compound; symmetry; method; remark; magnetic moment [μB/formula unit]
hexagonal CoNiP; P-62m; r2SCAN meta-GGA; -; 0.00
Li3PrBi2; P-3m1; r2SCAN meta-GGA; 4f moments left out; 0.00
monoclinic NiFe2F6; C2/m; r²SCAN+U; -; 6.00
trigonal TlAgSe2; P-31m; SCAN; -; 0.00